DFT results

- YCuPb (P63mc): HSE06+SOC undoped conductivity over relaxation time (a, 300 K) 96 ×10¹⁸ per Ω m s, undoped conductivity over relaxation time (a, 600 K) 95 ×10¹⁸ per Ω m s, undoped conductivity over relaxation time (a, 900 K) 95 ×10¹⁸ per Ω m s, undoped conductivity over relaxation time (c, 300 K) 36 ×10¹⁸ per Ω m s, undoped conductivity over relaxation time (c, 600 K) 37 ×10¹⁸ per Ω m s, undoped conductivity over relaxation time (c, 900 K) 39 ×10¹⁸ per Ω m s
- Sr3GeO (Imma): r2SCAN+SOC (remark: The undoped crystal's own electrons and holes change the coefficient by 10 μV/K or more up to 10¹⁸ per cm³ at 600 K and up to 10¹⁹ at 900 K, and the second set's often at heavier doping and lower temperature too. Those values hang on the gap, and on giving electrons and holes the same relaxation time. r2SCAN usually makes a gap too narrow. HSE06 gives these bands a gap of 0.56 eV) undoped conductivity over relaxation time (a, 300 K) 0.00043 ×10¹⁸ per Ω m s, undoped conductivity over relaxation time (a, 600 K) 0.066 ×10¹⁸ per Ω m s, undoped conductivity over relaxation time (a, 900 K) 0.47 ×10¹⁸ per Ω m s, undoped conductivity over relaxation time (b, 300 K) 0.00035 ×10¹⁸ per Ω m s, undoped conductivity over relaxation time (b, 600 K) 0.058 ×10¹⁸ per Ω m s, undoped conductivity over relaxation time (b, 900 K) 0.44 ×10¹⁸ per Ω m s
- stannite copper cadmium germanium sulfide: HSE06+SOC undoped conductivity over relaxation time (900 K) 0.00032 ×10¹⁸ per Ω m s
- aurous iodide (P42/ncm): r2SCAN+SOC undoped conductivity over relaxation time (a, 900 K) 0.0017 ×10¹⁸ per Ω m s, undoped conductivity over relaxation time (c, 900 K) 0.0011 ×10¹⁸ per Ω m s